Computed values

AgCoVO4 [Pnma]
functional: r2SCAN meta-GGA
remark: another spin order may be lower
total spin moment per formula unit: 3.00 μB